DFT results

At the r2SCAN level, melt-quenched amorphous Ni₆₉Si₁₉Mg₁₂ (remark: a learned potential made the glass) shows a states at Fermi level of 0.66 per eV per atom and a bare Sommerfeld coefficient of 1.8 ×10⁻⁴ k_B/K per atom.

At the PBEsol+DMFT level, VW₃Se₈ (#25) (-1% isotropic strain within the (010) plane) shows an electronic heat capacity coefficient γ of 8.30 mJ/(mol K²).

According to r2SCAN, Y₃NiAl (#62) has an energy above hull of 69 meV/atom, a cohesive energy of 4.42 eV/atom, a states at Fermi level of 0.82 per eV per atom, an unenhanced Sommerfeld coefficient of 9.60 mJ/(mol K²) and a density of 4.77 g/cm³.

According to PET-OMAD-S (machine-learned potential), Ir₃Te₈ (#148) has a lowest optical phonon at the zone centre (negative if imaginary) of 67.38 cm⁻¹, a mean linear thermal expansion coefficient at 300 K of 8.664 10⁻⁶/K, a mean Grüneisen parameter at 300 K of 1.253, a heat capacity at constant pressure at 300 K of 267.2 J/(mol K) and an entropy at 298.15 K of 428.1 J/(mol K).

At the r2SCAN level, La₆IrSn₂ (#189) shows an energy above hull of 55 meV/atom, a cohesive energy of 4.84 eV/atom, a states at Fermi level of 1.03 per eV per atom, an unenhanced Sommerfeld coefficient of 21.87 mJ/(mol K²), a density of 7.33 g/cm³ and a formation energy with spin-orbit coupling of -0.700 eV/atom.

According to r2SCAN, Sc₃Pd₂Ga₄ (#12) has an energy above hull of 29 meV/atom, a cohesive energy of 4.33 eV/atom, a states at Fermi level of 0.32 per eV per atom, an unenhanced Sommerfeld coefficient of 6.84 mJ/(mol K²) and a density of 6.67 g/cm³.

At the r2SCAN level, AgFeS₂ (#122) shows a vibrational entropy (50 K) of 24.4 J/(mol K), a vibrational entropy (100 K) of 54.8 J/(mol K), a vibrational entropy (200 K) of 104.0 J/(mol K), a vibrational entropy (298 K) of 138.8 J/(mol K), a vibrational entropy (600 K) of 205.2 J/(mol K) and a vibrational entropy (1000 K) of 255.6 J/(mol K).

At the r2SCAN level, Mn₂Au (#139) shows a vibrational entropy (50 K) of 12.3 J/(mol K), a vibrational entropy (100 K) of 38.4 J/(mol K), a vibrational entropy (200 K) of 80.1 J/(mol K), a vibrational entropy (298 K) of 108.0 J/(mol K), a vibrational entropy (600 K) of 158.7 J/(mol K) and a vibrational entropy (1000 K) of 196.8 J/(mol K).

According to r2SCAN, TiTa₂W (#225) has an energy above hull of 41 meV/atom, a cohesive energy of 7.16 eV/atom, a states at Fermi level of 1.10 per eV per atom, an unenhanced Sommerfeld coefficient of 10.36 mJ/(mol K²), a density of 14.41 g/cm³ and a formation energy with spin-orbit coupling of -0.017 eV/atom.

According to r2SCAN, SrRh₃As₂ (#12) has an energy above hull of 3 meV/atom, a cohesive energy of 4.75 eV/atom, a states at Fermi level of 0.43 per eV per atom, an unenhanced Sommerfeld coefficient of 6.00 mJ/(mol K²) and a density of 8.62 g/cm³.

According to PBEsol+DMFT, Hf4TiW (Amm2) has an electronic heat capacity coefficient γ of 17.460 mJ/(mol K²).

At the r2SCAN, harmonic, at constant volume level, TaMo4 (I4/mmm) shows a harmonic heat capacity at 298 K by r2SCAN of 115.5 J/(mol K).